Simulation summary

cubic Cu7Al in Fm-3m, no. 225 | PET-OMat-S (machine-learned potential) | volume of the conventional unit cell: 387.6 Å³ | number of formula units Z: 4
isoferroplatinum (FePt3) | r2SCAN+rVV10 (remark: not the ground state) | volume of the conventional unit cell: 58.19 Å³ | number of atoms in the cell: 4 | volume per atom: 14.55 Å³
monoclinic Ti2VZn2 in C2/m, no. 12 | r²SCAN | volume of the conventional unit cell (10 atoms): 151.6 Å³ | volume per atom: 15.16 Å³
rhombohedral Sr2NCl in R-3m, no. 166 | r²SCAN | volume of the conventional unit cell (hexagonal axes): 276.4 Å³ | number of atoms in the cell: 12
MgAg2Au8 in C2/m | r²SCAN | volume of the conventional unit cell: 382.6 Å³ | number of formula units Z: 2
LiYZr7O16 in F-43m | HSE06 | volume of the conventional unit cell (Z = 4): 1095 Å³
monoclinic Ag2CaSiSSe3 in Cm, no. 8 | MACE-MPA-0 (machine-learned potential) | volume of the conventional unit cell: 415.8 Å³ | number of atoms in the cell: 16
cubic CoIr3 in Pm-3m, no. 221 | SCAN+rVV10 | volume of the conventional unit cell: 50.91 Å³ | number of formula units Z: 1 | volume per atom: 12.73 Å³
HoCuS2 in Pnma | r²SCAN | volume of the conventional unit cell (Z = 4): 325.8 Å³ | volume per atom: 20.36 Å³
La8Ir4Pt in C2/m | r²SCAN | volume of the conventional unit cell: 813.5 Å³ | number of formula units Z: 2
D022 TaNi3 | SevenNet-0 (machine-learned potential) | volume of the conventional unit cell (8 atoms): 98.57 Å³ | volume per atom: 12.32 Å³
AlSbP2Cl2 in P2/m | PET-MAD-S 1.6 (machine-learned potential) | volume of the conventional unit cell (Z = 1): 134.5 Å³